First-principles data

L12 FePd3 (space group Pm-3m) by r²SCAN-L → total spin moment 4.31 μB/formula unit
silver ruthenium sulfide AgRuS3 (space group Pca21) by r²SCAN+rVV10 → total magnetic moment per formula unit 0.00 μB
Nb-Mn-Fe-Co compound NbMnFe2Co4 (space group I4/mmm) by r²SCAN → magnetic moment 15.15 μB per formula unit
lead manganese mercury oxide Pb2MnHgO4 (space group P4/mmm) by RPBE → net magnetic moment 0.00 μB per formula unit
cesium bismuth oxide Cs5BiO (space group Immm) by HSE06+D3 → magnetic moment 0.00 μB/formula unit
Fe3Ni4 (space group R3) by r²SCAN (remark: another spin order may be lower) → net magnetic moment 11.59 μB/formula unit
K2Ag2SnSe4 (space group C222) by r²SCAN+rVV10 → magnetic moment 0.00 μB per formula unit
PdBi (space group P21/c) by PBEsol → magnetic moment 0.00 μB per formula unit
magnesium niobium nitride Mg2NbN3 (space group Cmc21) by r²SCAN → magnetic moment 0.00 μB/formula unit
ZrSbAs (space group Cmcm) by r²SCAN+rVV10 → net magnetic moment 0.00 μB per formula unit
VSbP (space group Pmm2) by r²SCAN+rVV10 (remark: the magnetic order is undecided) → magnetic moment 0.1 μB per formula unit
MgFeTi(PO4)3 (space group R3c) by r²SCAN+U → total magnetic moment 0.00 μB/formula unit
Zr3Fe (space group Pnma) by r²SCAN → magnetic moment per formula unit 0.00 μB
W2NiRu (space group P4/mmm) by r²SCAN → total magnetic moment 0.00 μB/formula unit
Cr-Mn compound Cr2Mn (space group I4/mmm) by r²SCAN → net moment 0.00 μB/formula unit
K2HgI2F2 (space group I4/mmm) by optB86b-vdW → magnetic moment 0.00 μB/formula unit
CoPd2Al3 (space group P4/mmm) by TM → net moment 0.50 μB/formula unit
CaBi(AsO4)Cl2 (space group P-1) by r²SCAN+rVV10 → total spin moment 0.00 μB per formula unit
scandium ruthenium silicide ScRu2Si2 (space group Pbcm) by PBEsol → magnetic moment 0.00 μB/formula unit
scandium nickel boride ScNiB4 (space group Cmmm) by r²SCAN → total spin moment per formula unit 0.00 μB
rubidium azide (RbN3) (space group P4/mmm) by r²SCANh → total magnetic moment 0.00 μB/formula unit
calcite-type strontium carbonate (space group R-3c) by HSE06 → total magnetic moment per formula unit 0.00 μB
iron ruthenium zinc silicide FeRuZnSi (space group I-4m2) by r²SCAN → magnetic moment 0.00 μB per formula unit
strontium hafnium oxide Sr2Hf3O8 (space group C2/m) by r²SCAN0 → magnetic moment 0.00 μB/formula unit